Computed values

compound & symmetry & functional & result \\
\hline
WC-type zirconium monosulfide & - & r2SCAN meta-GGA & unit cell volume 35.80 Å³; number of formula units Z 1 \\
LiScSi$_{2}$O$_{6}$ clinopyroxene & C2/c & r²SCAN+D3(BJ) & unit cell volume 436.2 Å³; number of atoms in the cell 40 \\